| compound | space group | case | functional | remark | result |
|---|---|---|---|---|---|
| NaBeAs | P63/mmc | holes | r2SCAN+SOC | - | largest ratio of power factor to scattering time at 300 K 9.6 ×10¹⁰ W/(m K² s); largest ratio of power factor to scattering time at 600 K 32 ×10¹⁰ W/(m K² s); largest ratio of power factor to scattering time at 900 K 62 ×10¹⁰ W/(m K² s) |
| antiperovskite Sc3PbB | - | - | r2SCAN meta-GGA | metallic, and in good metals electrons carry most of the heat | bulk modulus divided by modulus of rigidity 1.17; longitudinal speed of sound 5.60 km/s; transverse acoustic velocity 3.54 km/s; average speed of sound 3.90 km/s; Debye temperature (ΘD) 425 K; minimal lattice thermal conductivity (k_min) 0.95 W m⁻¹ K⁻¹ |
| Ba3Mo2O7 | I4/mmm | - | r2SCANh | - | calculated Eg (direct) 1.19 eV; calculated energy gap including spin-orbit interaction 1.12 eV; calculated density 6.70 g cm⁻³; energy relative to competing phases -11 meV per atom |
| K2WS4 (001) | Pnma | against: water | HSE06, as a correction to r2SCAN+rVV10 | - | surface ionization energy (HSE06) 5.48 eV; surface EA (HSE06) 2.94 eV |
| Ti4Ir5Cu | P4/mmm | - | r2SCAN meta-GGA | - | ΔEf -0.78 eV per atom |
| Na3GeTe3 | P21/c | - | r2SCAN+rVV10 | - | average on-site IFC (Na) 22 N/m; average on-site IFC (Ge) 178 N/m; average on-site IFC (Te) 73 N/m |
| BaAgCrSe3 | P21/m | - | r2SCAN meta-GGA | - | V/N 24.2 Å³/atom |
| ZrRhAu | I4mm | - | r2SCAN meta-GGA | - | volume-specific absorption cross-section σ_abs/V of a small sphere in H₂O (400–700 nm) 7.2 μm²/μm³; volume-specific absorption cross-section σ_abs/V of a small sphere in H₂O (700–1350 nm) 7.2 μm²/μm³ |